Calculated properties

Zr₂Ta₂Ru (I4/mmm, #139) was studied in r²SCAN, where its formation energy relative to the convex hull equals 86 meV atom⁻¹, its atomisation energy per atom equals 6.94 eV per atom, its electronic DOS g(EF) equals 0.97 per eV per atom, its γ_bare equals 11.45 mJ/(mol K²), its mass density equals 11.5 g/cm^3 and its formation energy with SOC equals -0.228 eV per atom.